Computed values

With DFT-HSE06, we obtain for tetragonal Ni2YbAs2 in I4/mmm (+1% isotropic strain within the (100) plane) a DOS within ~0.2 eV of E_F of 0.354 states/eV per atom, an energy difference ΔE with respect to the unstrained lattice of 2.354 meV atom⁻¹ and a ⟨σ_∥⟩ (tension positive) of 2.198 GPa.
Calculations on BaCdO2 in Pnma with DFT-r2SCAN yield a pressure coefficient dω/dp of the highest optical phonon of 7.4 cm-1/GPa, a Grüneisen parameter of the highest-frequency mode of 1.42, a minimum mode Grüneisen parameter for frequencies at or above 50 cm-1 of 0.3 and a bulk modulus B of 93 GPa.
Calculations on trigonal Cr2ScRbO8 in P-3m1 with DFT-r2SCAN yield a mean Bader charge on rubidium atoms of 0.91 e, a mean Bader charge on scandium atoms of 2.19 e, a mean Bader charge on chromium atoms of 2.22 e and a mean Bader charge on oxygen atoms of -0.94 e.
Calculations on orthorhombic CrBeCsS3 in Cmcm with DFT-r2SCAN yield a conduction-band effective mass of 1.00 m_0.
Calculations on monoclinic PtCo2Se6 in C2/m with r2SCAN+rVV10 yield a V/N of 20 Å³/atom.
Calculations on a platinum vacancy (VPt) in pyrite PtN2 with r2SCAN with HSE06 band edges (remark: further charges may be stable) yield an E_ZPL (electron capture, initial charge 0) of 1.39 eV, a structural relaxation energy after a defect of charge 0 captures an electron of 0.22 eV, an average phonon energy for electron capture in charge state 0 of 86 meV, a lower limit of the Huang-Rhys parameter for electron capture at q = 0 of 2.5, a classical ΔE_b for nonradiative electron capture at charge 0 of 1.57 eV and a PL band maximum ħω_max for radiative capture of a CBM electron in charge state 0 of 1.17 eV.
With rVV10, we obtain for triclinic ZnCuI3Br in P1 (remark: without LO-TO splitting) a top zone-centre optical mode of 202 cm^-1.
Calculations on monoclinic SnAuBiTe3 in P21/m with r2SCAN+rVV10 yield an energy above the convex hull of 89 meV atom⁻¹, a cohesive energy of the solid of 3.03 eV/atom, a density ρ of 8.16 g/cm³ and a formation energy per atom including spin-orbit coupling of -0.095 eV/atom.
With rev-vdW-DF2, we obtain for rhombohedral CaPb2B6O12 in R-3 (-1.5% isotropic strain within the (0001) plane) a V/N of 12 Å³/atom.
With DFT-r2SCAN, we obtain for tetragonal GdLiSb2 in P4/nmm a density ρ of 6.79 g/cm³, an energy above the convex hull of competing phases of 3 meV atom⁻¹, a cohesive energy of the solid of 3.60 eV/atom and a total DOS at the Fermi energy of 0.20 per eV per atom.
With DFT-r2SCAN, we obtain for monoclinic Ga2Cu2Te3S in C2 a density ρ of 5.68 g/cm³, an energy above the convex hull of competing phases of 31 meV atom⁻¹ and a cohesive energy of the solid of 3.31 eV/atom.
Calculations on Tl on amorphous SiO2 with r2SCAN with HSE06 band edges (remark: a learned potential made the glass; doubtful) yield a barrier height Φ_Bp of 5.64 eV.